First-principles data

Task: estimate the HSE06 hybrid DFT result for Pt2NiAl [P4/mmm, no. 123].
Answer: volume of the unit cell (Z = 1) 53.63 Å³

Q: What does DFT (PBEsol) give for Hf2Zr2NbN5 [Cm, no. 8]?
A: The volume of the unit cell (Z = 2) is 227.0 Å³.